Q: What does r²SCAN give for intermetallic Ca3Cu6Sn5 (space group Immm)?
A: The ΔE_hull is 16 meV/atom, the cohesive energy is 3.61 eV/atom, the density of states at the Fermi energy is 0.36 per eV per atom, the γ_band is 11.9 mJ/(mol K²), the mass density is 6.54 g/cc and the E_form (SOC) is -0.333 eV/atom.

Q: What does r2SCAN+rVV10 give for Ag3OsBr6Cl2 (space group C2/m)?
A: The ΔE_hull is 32 meV/atom, the cohesive energy is 2.86 eV/atom, the density of states at the Fermi energy is 0.13 per eV per atom, the γ_band is 3.7 mJ/(mol K²), the mass density is 5.60 g/cc and the E_form (SOC) is -0.395 eV/atom.

Task: estimate the r²SCAN result for intermetallic Zn2In3 (space group P63/mmc).
Answer: ΔE_hull 15 meV/atom, cohesive energy 2.02 eV/atom, density of states at the Fermi energy 0.32 per eV per atom, γ_band 3.80 mJ/(mol K²) and mass density 7.03 g/cc

Q: What does r²SCAN give for intermetallic Mg8Pd2In (space group C2/m)?
A: The ΔE_hull is 59 meV/atom, the cohesive energy is 2.50 eV/atom, the density of states at the Fermi energy is 0.33 per eV per atom, the γ_band is 8.5 mJ/(mol K²) and the mass density is 3.72 g/cc.

Q: What does r²SCAN give for intermetallic Sr2AgIn (space group Fm-3m)?
A: The ΔE_hull is 70 meV/atom, the cohesive energy is 2.57 eV/atom, the density of states at the Fermi energy is 0.75 per eV per atom, the γ_band is 7.08 mJ/(mol K²) and the mass density is 5.20 g/cc.

Task: estimate the r²SCAN result for intermetallic Mg6Ag5Zn (space group P2/m).
Answer: ΔE_hull 9 meV/atom, cohesive energy 2.36 eV/atom, density of states at the Fermi energy 0.26 per eV per atom, γ_band 7.4 mJ/(mol K²) and mass density 5.80 g/cc

Q: What does r²SCAN give for LiPaZrS4 (space group Imma)?
A: The ΔE_hull is 49 meV/atom, the cohesive energy is 5.42 eV/atom, the density of states at the Fermi energy is 0.46 per eV per atom, the γ_band is 7.56 mJ/(mol K²), the mass density is 4.67 g/cc and the E_form (SOC) is -1.789 eV/atom.

Q: What does r²SCAN give for intermetallic Mo3Ru (space group Pm-3n)?
A: The ΔE_hull is 72 meV/atom, the cohesive energy is 5.74 eV/atom, the density of states at the Fermi energy is 1.00 per eV per atom, the γ_band is 9.48 mJ/(mol K²) and the mass density is 10.6 g/cc.

Task: estimate the r²SCAN result for Ni7Pd5 (space group C2/m).
Answer: ΔE_hull 68 meV/atom, cohesive energy 4.37 eV/atom, density of states at the Fermi energy 0.92 per eV per atom, γ_band 25.9 mJ/(mol K²) and mass density 10.32 g/cc

Q: What does r²SCAN give for intermetallic CaScIn2 (space group P4/mmm)?
A: The ΔE_hull is 32 meV/atom, the cohesive energy is 3.27 eV/atom, the density of states at the Fermi energy is 0.49 per eV per atom, the γ_band is 4.68 mJ/(mol K²) and the mass density is 5.21 g/cc.

Q: What does r²SCAN give for MnFeCoSi (manganese iron cobalt silicide) (space group F-43m)?
A: The ΔE_hull is 71 meV/atom, the cohesive energy is 4.63 eV/atom, the density of states at the Fermi energy is 0.30 per eV per atom, the γ_band is 2.84 mJ/(mol K²) and the mass density is 7.63 g/cc.

Task: estimate the r²SCAN result for CrTa3S6 (chromium tantalum sulfide) (space group P6322).
Answer: ΔE_hull 0.0 meV/atom, cohesive energy 5.77 eV/atom, density of states at the Fermi energy 0.17 per eV per atom, γ_band 3.9 mJ/(mol K²), mass density 7.44 g/cc and E_form (SOC) -1.255 eV/atom

Q: What does r2SCAN+U give for Na4ZnCr3O8 (sodium zinc chromium oxide) (space group R-3m)?
A: The ΔE_hull is 37 meV/atom, the density of states at the Fermi energy is 0.34 per eV per atom, the γ_band is 12.8 mJ/(mol K²) and the mass density is 4.47 g/cc.

Task: estimate the r²SCAN result for Li2Pd3P (lithium palladium phosphide) (space group R-3m).
Answer: ΔE_hull 45 meV/atom, cohesive energy 3.76 eV/atom, density of states at the Fermi energy 0.29 per eV per atom, γ_band 4.08 mJ/(mol K²) and mass density 6.65 g/cc

Task: estimate the r²SCAN result for intermetallic Co3Ni3Cu (space group P63/m).
Answer: ΔE_hull 84 meV/atom, cohesive energy 4.51 eV/atom, density of states at the Fermi energy 0.91 per eV per atom, γ_band 14.91 mJ/(mol K²) and mass density 9.19 g/cc

Task: estimate the r²SCAN result for Sr2LaNp3N8 (strontium lanthanum neptunium nitride) (space group Cm).
Answer: ΔE_hull 62 meV/atom, cohesive energy 5.54 eV/atom, density of states at the Fermi energy 0.07 per eV per atom, γ_band 2.4 mJ/(mol K²), mass density 7.69 g/cc and E_form (SOC) -1.377 eV/atom

Q: What does r²SCAN give for BaLaRh2N2 (barium lanthanum rhodium nitride) (space group P-4m2)?
A: The ΔE_hull is 0.0 meV/atom, the cohesive energy is 5.24 eV/atom, the density of states at the Fermi energy is 0.33 per eV per atom, the γ_band is 4.68 mJ/(mol K²) and the mass density is 7.30 g/cc.

Task: estimate the r²SCAN result for intermetallic ScPdAu (space group I4mm).
Answer: ΔE_hull 21 meV/atom, cohesive energy 4.72 eV/atom, density of states at the Fermi energy 0.54 per eV per atom, γ_band 3.84 mJ/(mol K²), mass density 10.98 g/cc and E_form (SOC) -0.880 eV/atom

Q: What does r2SCAN+U+rVV10 give for AgNiBr4 (space group P2/m)?
A: The ΔE_hull is 35 meV/atom, the density of states at the Fermi energy is 0.45 per eV per atom, the γ_band is 6.30 mJ/(mol K²) and the mass density is 5.33 g/cc.

Q: What does r²SCAN give for intermetallic Sc5ZrAl2 (space group Pbam)?
A: The ΔE_hull is 42 meV/atom, the cohesive energy is 4.38 eV/atom, the density of states at the Fermi energy is 0.94 per eV per atom, the γ_band is 17.68 mJ/(mol K²) and the mass density is 3.56 g/cc.

Q: What does r²SCAN give for Li4PaNp3S8 (lithium protactinium neptunium sulfide) (space group R-3m)?
A: The ΔE_hull is 42 meV/atom, the cohesive energy is 4.93 eV/atom, the density of states at the Fermi energy is 0.22 per eV per atom, the γ_band is 8.3 mJ/(mol K²), the mass density is 5.99 g/cc and the E_form (SOC) is -1.811 eV/atom.

Q: What does r²SCAN give for CaMn5P3 (calcium manganese phosphide) (space group Cmcm)?
A: The ΔE_hull is 89 meV/atom, the cohesive energy is 3.80 eV/atom, the density of states at the Fermi energy is 0.44 per eV per atom, the γ_band is 9.27 mJ/(mol K²) and the mass density is 4.93 g/cc.

Q: What does r²SCAN give for GaAlGe (space group Pnma)?
A: The ΔE_hull is 133 meV/atom, the cohesive energy is 3.30 eV/atom, the density of states at the Fermi energy is 0.25 per eV per atom, the γ_band is 1.74 mJ/(mol K²) and the mass density is 4.71 g/cc.

Task: estimate the r²SCAN result for intermetallic Y2PdGa2 (space group C2/m).
Answer: ΔE_hull 19 meV/atom, cohesive energy 4.46 eV/atom, density of states at the Fermi energy 0.52 per eV per atom, γ_band 6.15 mJ/(mol K²) and mass density 6.56 g/cc